DFT results

Si2W3 (P4/mbm); SG4; c33: 339.0 GPa; c44: 168.6 GPa; Poisson's ratio (Hill): 0.350; longitudinal wave velocity of the polycrystalline aggregate: 5.241 km s⁻¹; aggregate shear-wave velocity V_S: 2.515 km s⁻¹; elastic-constant Debye temperature T_D: 347.7 K
In15Sn4Bi (P4/mmm); r²SCAN; mean Bader effective charge Q_B of In: 0.06 e; mean Bader effective charge Q_B of Sn: -0.16 e; mean Bader effective charge Q_B of Bi: -0.28 e